Simulation summary

[DFT-r2SCAN] Ca₂Ni₇GaP₃ [I4̄m2]: formation energy = -0.71 eV/atom
[HSE06+D3] ZnAl₂SnP₄ [I4̄]: formation energy = -0.46 eV/atom
[DFT-r2SCAN] Y₂ScInN₄ [Pmm2]: formation energy = -1.52 eV/atom
[r²SCAN+U+rVV10] Hg₂NiTeO₆ [R3̄]: formation energy = -0.93 eV/atom
[DFT-PBEsol] Mo₄SiCN₂ [Pmm2]: formation energy = -0.22 eV/atom
[rVV10] Cs₂AgGaCl₆ [Fm3̄m]: formation energy = -1.56 eV/atom
[DFT-PBEsol] CeSn [Pm3̄m]: formation energy = -0.49 eV/atom
[DFT-PBEsol] Y4Se3OF4 [I4mm]: formation energy = -3.03 eV/atom
[BEEF-vdW] MoVS₂Se₂ [P6̄m2] (remark: doubtful: it relaxed to a cell whose proportions differ from the given one's by over 8%): formation energy = -0.76 eV/atom
[DFT-r2SCAN] LaGa₂Ge₂ [I4/mmm]: formation energy = -0.44 eV/atom
[DFT-r2SCAN] NaLiGeF₆ [P312]: formation energy = -2.95 eV/atom
[DFT-r2SCAN] Ti₆GaSb [Amm2]: formation energy = -0.38 eV/atom
[DFT-HSE06] BaSrPdAl [R3m]: formation energy = -0.51 eV/atom
[PET-MAD-S 1.6 (machine-learned potential)] LiCu₂SbS₄ [I4̄2m]: formation energy = -0.57 eV/atom
[DFT-r2SCAN] Ti₅Sn [P6̄2m]: formation energy = -0.15 eV/atom
[r²SCAN+rVV10] C₆H₁₂Br₂N₄NiO₂ [P2₁/c]: formation energy = -0.38 eV/atom
[DFT-r2SCAN] Au₄Al [P2₁3], no spin: formation energy = -0.21 eV/atom
[DFT-PBEsol] Co₄GeSi [Pbam]: formation energy = -0.33 eV/atom
[r²SCAN+rVV10] Na2CuSb2 [C2/m]: formation energy = -0.32 eV/atom
[DFT-r2SCAN] WReSe₃S, free-standing 2D crystal: formation energy = -0.41 eV/atom
[SG4] CuPt-ordered Ga₂AsSb [R3m]: formation energy = -0.14 eV/atom
[HSE06+D3] InS [R3m]: formation energy = -0.63 eV/atom; vs experimental value: InS (Pnnm): formation enthalpy = -138.1 kJ/mol (298.15 K)
[r²SCAN+U+rVV10] Fe₂(NH₃)₁₀OCl₄·8NH₃ [P1̄]: formation energy = -0.49 eV/atom
[DFT-r2SCAN] Ti₄Mn₃Rh [P4/mmm]: formation energy = -0.32 eV/atom